Simulation summary

With r2SCAN+rVV10, we obtain for Fm-3m PbS(110) on P3221 SiO2(01-11) a work of separation of 0.330 J/m2, a minimum interfacial distance of 2.09 Å and an interface dipole (ID) of -0.635 eV.
With PBE0, we obtain for the Si_Zr–N_O center in monoclinic ZrO2 (space group P21/c) (remark: N_O–Si_Zr(+4) has rearranged away from the named sites) a pair binding energy (N_O⁴⁺ + Si_Zr⁰ -> (N_O–Si_Zr)⁴⁺, > 0 is attractive) of 2.23 eV.
Calculations on monoclinic MgZn3O4 (space group Cm) with LAK (remark: doubtful: it includes the strain energy of another functional's geometry) yield an E_f of -2.1 eV per atom.
Calculations on Zr_Hf in O66.67Hf33.33 glass (mean over sites) with HSE (remark: this method missed its lab check; a learned potential made the glass; only 1 of 6 sites gave a value) yield a vertical (Franck–Condon) +1 → 0 transition level above the VBM of 2.37 eV and a vertical defect level below E_c, charge state +1 to 0 of 3.06 eV.
With r²SCAN, we obtain for La2MgPt3Ge4 (space group P-4m2) a minimum Pt–Ge interatomic distance of 2.50 Å, a minimum Mg–Ge interatomic distance of 2.65 Å and a minimum La–Ge interatomic distance of 3.31 Å.
With r2SCAN+SOC, we obtain for conduction-band electrons in chalcopyrite CaGeN2 a S (600 K, doping 1e+18 cm⁻³) of -439 uV/K, a S (600 K, doping 1e+19 cm⁻³) of -246 uV/K and a S (600 K, doping 1e+20 cm⁻³) of -89 uV/K.
Calculations on HgO (space group I4/m) (on the lattice of CdO) with r²SCAN yield a theoretical smallest direct gap of 1.616 eV.
With GFN1-xTB (tight binding), we obtain for Si4GeSn3 (space group Pmm2) (at 2 GPa) a frequency of the lowest Γ-point optical mode (negative values denote imaginary frequencies) of 16.83 cm^-1.
Calculations on cubic Cs2SrPbCl6 (space group Fm-3m) with r2SCAN+rVV10 yield a m_e* of 0.77 m₀.
With r²SCAN, we obtain for hexagonal LaCuGe (space group P-6m2) (-0.75% biaxial strain in the (0001) plane) a unit cell dimension a of 4.207 Å, a c-axis length of 4.269 Å, a mass density of 6.980 g/cc, a mean nearest-neighbour (NN) spacing of 2.697 Å, a minimum first-shell coordination distance d_min of La of 3.234 Å and a maximum first-shell La–neighbour separation r_max of 3.234 Å.
With r²SCAN, we obtain for trigonal Zr2CoCuGe2 (space group P3m1) a bulk elastic modulus of 148 GPa.
With r²SCAN, we obtain for monoclinic B7C4N7 (space group Cc) a modulus of rigidity of 96 GPa and a Young's modulus of 231 GPa.